Crystal, Symmetry, System, Functional, Remark, Result
Ba₃AgSbO₆(011̄2) slab, "R3̄c, #167", -, r²SCAN, may be polar, surface energy 0.99 J/m²
R-3m CuCrO2(11-20) on P63mc BeO(10-10), -, -, r2SCAN+rVV10, -, work of separation 1.04 J/m²; shortest distance across 1.66 Å; interface dipole -0.0463 eV
MgZrAu₂, "Fm3̄m, #225", -, r²SCAN, -, colour CIELAB (L*) 73; colour CIELAB (a*) 3; colour CIELAB (b*) 12; colour CIELAB (C*) 12
SrAg₂(001) slab, "Imma, #74", terminated by 2 Ag over Sr, r²SCAN, -, work function 3.70 eV
Sc₂Ir₃Al₉, "Cmcm, #63", -, r²SCAN, -, absorption of a small sphere in water (400 to 700 nm) 11 μm²/μm³; absorption of a small sphere in water (700 to 1350 nm) 5.3 μm²/μm³
Zr₂Ti₅Ni₂Zn, "P4/mbm, #127", -, r²SCAN, -, plasma frequency 2.64 eV; rms Fermi velocity 2.13 ×10⁵ m/s; resistivity times mean free path 16.7 ×10⁻¹⁶ Ω m²; lowest plasma frequency 1.43 eV; highest plasma frequency 4.10 eV; resistivity times mean free path along best axis 7.46 ×10⁻¹⁶ Ω m²
Sr2HfS4, Pbam, "(010) surface, ending in S over Hf, from the bulk band edges", HSE, -, surface ionization energy 6.50 eV
Al4SiC4, P63mc, "C vacancy, site 2b at 1/3 2/3 0.98", r2SCAN with HSE06 band edges, further charges may be stable, zero phonon line (hole capture at charge +1) 1.50 eV; relaxation energy (hole capture at charge +1) 0.42 eV; mean phonon energy (hole capture at charge +1) 66 meV; lower bound on the Huang Rhys factor (hole capture at charge +1) 6.4; classical barrier to nonradiative capture (hole capture at charge +1) 0.68 eV; emission peak if radiative (hole capture at charge +1) 1.07 eV
Pb₃Se₂S, "Immm, #71", -, r2SCAN+rVV10 shifted to the HSE06 gap, -, refractive index at 589 nm (along a) 5.05; refractive index at 589 nm (along b) 5.06; refractive index at 589 nm (along c) 4.98
RbCeMnTe₃, "Cmcm, #63", -, r2SCAN+rVV10, -, electron mass (along c) 12 m_e
Na3B3O4(OH)4, Cc, holes, r2SCAN + SOC, "The holes are so heavy that they may hop rather than move in bands, which the calculation assumes", highest power factor over relaxation time (300 K) 6.2 ×10¹⁰ W/(m K² s); highest power factor over relaxation time (600 K) 5.3 ×10¹⁰ W/(m K² s); highest power factor over relaxation time (900 K) 4.4 ×10¹⁰ W/(m K² s)
Ce₃PuN₆, "P1̄, #2", -, r²SCAN, -, formation energy -1.41 eV per atom
In3GaScAlP6, C2, -, r²SCAN, -, volume 23.9 Å³ per atom
BaPt₂Ga, "P6₃/mmc, #194", -, r²SCAN, -, states at the Fermi level 0.39 per eV per atom
Y4NiIr3, Pmmm, -, r²SCAN, -, resistivity times mean free path along worst axis 20.4 ×10⁻¹⁶ Ω m²
ZnSnWO₆, "P3̄1c, #163", -, r²SCAN, without LO-TO splitting, highest zone-center phonon frequency 851 cm⁻¹
C₆H₆In₂Br₂Se₄, "P1̄, #2", at p = 1 GPa, CHGNet 0.3.0+D3(BJ) (machine-learned potential), -, volume 16.1 Å³ per atom
TiSe₅, "Cmcm, #63", -, vdW-DF3-opt2, -, "barrier to sliding 3.63 meV/Å²; barrier to sliding, at the harder gap if there are two 3.63 meV/Å²"
"Im-3m Cs(110) on Fm-3m Ag(110), fit 3", -, -, r2SCAN+rVV10, -, work of separation 0.829 J/m²; shortest distance across 3.28 Å; contact potential -2.09 eV
amorphous Si₀.₉₁N₀.₀₉ (2.351 g/cc), -, -, r2SCAN+rVV10, a learned potential made the glass; this method failed its lab check; its conductivities tend to be low, Allen-Feldman thermal conductivity at 300 K 0.760 W/(m K); thermal diffusivity at 300 K 0.443 mm²/s
Zr₂Ir₃Si₄, "Cmce, #64", -, r²SCAN, -, "electrons per atom (filled shells, Zr 4d) 3.2; band centre from the Fermi level (filled shells, Zr 4d) -2.71 eV; electrons per atom (filled shells, Ir 5d) 8.1; band centre from the Fermi level (filled shells, Ir 5d) -3.83 eV; electrons per atom (filled shells, Si 3p) 2.8; band centre from the Fermi level (filled shells, Si 3p) -4.56 eV"
rutile tin dioxide, -, "Ptᵢ diffusion, +2 charge state", r²SCAN, -, migration barrier (along [0 0 1]) 1.14 eV; upper bound on the migration barrier (in all three dimensions) 1.56 eV
Ni₂Pd₃O₈, "C2/m, #12", -, HSE, -, sizes of the largest moments within atomic spheres (Ni) 1.67 μB
K₂Mg(H₂P₂O₇)₂·2H₂O, "P1̄, #2", free carriers (electrons), r2SCAN + SOC, -, highest power factor over relaxation time (300 K) 3.0 ×10¹⁰ W/(m K² s); highest power factor over relaxation time (600 K) 8.5 ×10¹⁰ W/(m K² s); highest power factor over relaxation time (900 K) 15 ×10¹⁰ W/(m K² s)
NbCr3CN3, P3m1, -, PBEsol+DMFT, -, largest lasting moment of a d shell in the paramagnet 0.593 μB; largest instantaneous moment of a d shell 2.002 μB; mass enhancement of the quasiparticles 1.528
Pd₁₄ZnAl, "P4/mmm, #123", -, r²SCAN, -, reflectance (450 nm) 61 %; reflectance (550 nm) 67 %; reflectance (633 nm) 69 %; reflectance (650 nm) 70 %
NbNiSi₂(100) slab, "P4/nmm, #129", t_film = 8.9 Å, HSE, -, density of states within about 0.2 eV of the Fermi level 0.287 states/eV per atom; spin polarisation near the Fermi level -12.09 %; largest spin moment on one atom 0.605 μB
Zr₃Ti₃CuSe₂, "P6̄2m, #189", -, GGA-PBEsol, -, density of states within about 0.2 eV of the Fermi level 0.552 states/eV per atom; shear modulus (Hill average) 75.81 GPa; Young's modulus (Hill average) 193.0 GPa; elastic constant C11 236.9 GPa; elastic constant C12 89.17 GPa; elastic constant C13 102.2 GPa
AgCoF4, P-1, -, r2SCAN+U, -, "electrons per atom (filled shells, Ag 4d) 9.9; band centre from the valence band top (filled shells, Ag 4d) -0.80 eV; electrons per atom (filled shells, Co 3d) 6.7; band centre from the valence band top (filled shells, Co 3d) -5.82 eV; electrons per atom (filled shells, F 2p) 5.7; band centre from the valence band top (filled shells, F 2p) -4.19 eV"
CoMn₃Ni₄, "P4/mmm, #123", -, GGA-PBEsol, not the ground state; without LO-TO splitting, highest zone-center phonon frequency 285 cm⁻¹
Ca₂AlF₈, "C2/m, #12", -, r²SCAN, "may be too low, without LO-TO splitting", highest phonon frequency 671 cm-1
Ca₃CuAu₆Ge₄, "Imm2, #44", -, r²SCAN, -, elastic constant (C11) 147 GPa; elastic constant (C12) 62.3 GPa; elastic constant (C13) 83.3 GPa; elastic constant (C22) 108 GPa; elastic constant (C23) 69.1 GPa; elastic constant (C33) 105 GPa